First-principles data

formula, symmetry, method, remark, result
CoN, F-43m, PBEsol, -, volume of the unit cell (Z = 4) 73.97 Å³
Pa2AgAl3, P6_3/mmc, r2SCAN, -, unit cell volume 238.6 Å³; number of formula units Z 2; volume per atom 19.88 Å³
In4N3Cl3, Cm, MACE-MPA-0 (machine-learned potential), doubtful: it relaxed to a cell whose proportions differ from the given one's by over 8%, unit cell volume (Z = 2) 449.4 Å³
orthorhombic PtGe, -, PBE, -, cell volume V (Z = 4) 136.2 Å³
Na4VTeO6, P-1, PBE+U, -, cell volume V 295.9 Å³; number of atoms in the cell 24
NaInF4, P2_1/c, r2SCAN, -, cell volume (Z = 2) 172.0 Å³
HfSe3, P2_1/m, r2SCAN+rVV10, -, conventional cell volume 188.9 Å³; number of atoms in the cell 8; volume per atom 23.61 Å³
Hf2MoPt, Fm-3m, r2SCAN, -, cell volume 284.8 Å³; number of atoms in the cell 16
MgTaCu4, F-43m, EAM (force field), -, volume of the unit cell (24 atoms) 347.2 Å³
CoMn2F6, P-31m, r2SCAN+U, -, unit cell volume 110.5 Å³; number of formula units Z 1
RhPtGe2, Pmn21, r2SCAN, -, unit cell volume (8 atoms) 125.8 Å³
MoPt4, R-3m, r2SCAN, -, "volume of the unit cell (hexagonal axes, 15 atoms) 229.2 Å³; volume per atom 15.28 Å³"
Cu2ZnO3, P-3m1, PBEsol, -, conventional cell volume (Z = 1) 56.13 Å³
AlCu, R-3m, PBE, -, "conventional cell volume (hexagonal axes, Z = 3) 82.76 Å³; volume per atom 13.79 Å³"
Pb2O3, R-3, r2SCAN+rVV10, -, "cell volume (hexagonal axes, 30 atoms) 503.6 Å³"
BeGeAs2, I-42d, r2SCAN+rVV10, -, unit cell volume 313.4 Å³; number of atoms in the cell 16